tetragonal Ni2AgAl3 intermetallic [P4/mmm] was studied in HSE, where its mean density of states in a window of roughly ±0.2 eV centred on EF equals 0.241 states/eV per atom.